Computed values

We ran r²SCAN+rVV10 on Sb(0001) on MgSiN2(010) (β-NaFeO2 structure) (remark: this method failed its lab check) and found that its separation work is 0.45 J/m², its W_adh (upper limit 2 × metal surface energy) is 0.45 J/m² and its contact angle is 60 degrees. When rhombohedral Rb3Dy3HfS8 (R-3m) is calculated with r²SCAN+rVV10 shifted to the HSE06 gap, the RI at 589 nm (polarization ⊥ c) is 2.36 and the c-axis refractive index at 589 nm is 2.19. When Ba3Rh4Sn16 (I4/mmm) is calculated with r²SCAN, the 5p orbital population per Ba atom (occupied states) is 6.0, the normalized first moment of the occupied Ba 5p projected density of states about E_F is -14.26 eV, the 4d orbital population per Rh atom (occupied states) is 8.5, the normalized first moment of the occupied Rh 4d projected density of states about E_F is -2.60 eV, the 5s orbital population per Sn atom (occupied states) is 1.5 and the normalized first moment of the occupied Sn 5s projected density of states about E_F is -7.27 eV. We ran TASK on an atomically thin sheet of trigonal PoSbBr (P3m1) (3 layers) (remark: doubtful) and found that its E_vac − E_F is 6.61 eV. When SiGe(110) with a VSn2 overlayer is calculated with r²SCAN with HSE06 band edges (remark: this method failed its lab check), the electron barrier height is 0.82 eV and the hole barrier height is 0.21 eV. We ran r²SCAN on the (312) surface of tetragonal Ta4Rh5Sb5 (I-4) (Ta2RhSb3 (out of Ta4Rh3Sb4) termination above Rh (out of RhSb) and Rh) and found that its E_vac − E_F is 4.49 eV. We ran r²SCAN with HSE06 band edges on substitutional phosphorus on the arsenic site (P_As) in icosahedral boron arsenide (B6As) (in the growth that favours it most) and found that its defect formation energy E^f for a mid-gap Fermi level is 0.06 eV. We ran r²SCAN on tetragonal La2Zr2O5Te2 (I4/mmm) (at 6 GPa) and found that its lowest ω_opt(Γ) (< 0 if imaginary) is 47.92 cm⁻¹. When MgMn2Fe2(PO4)4 (Pm) is calculated with r²SCAN+U, the mean Bader atomic volume of magnesium is 5.4 Å^3, the mean Bader atomic volume of manganese is 9.8 Å^3, the mean Bader atomic volume of iron is 8.7 Å^3, the mean Bader atomic volume of phosphorus is 2.8 Å^3 and the mean Bader atomic volume of oxygen is 15.1 Å^3. When rhombohedral Fe2Ir2Pd3 (R3m) is calculated with r²SCAN, the average DOS within approximately ±0.2 eV of the Fermi level is 1.009 states/eV per atom, the spin polarisation in the vicinity of the Fermi level is -1.23 % and the maximum site-projected spin moment is 3.273 Bohr magnetons. When CoCrO3 (R3c) is calculated with r²SCAN, the mean atomic volume is 9.1 Å³/atom. When tetragonal MnFe2SnN (P4/mmm) is calculated with r²SCAN, the total magnetic moment per atom is 0.34 Bohr magnetons per atom.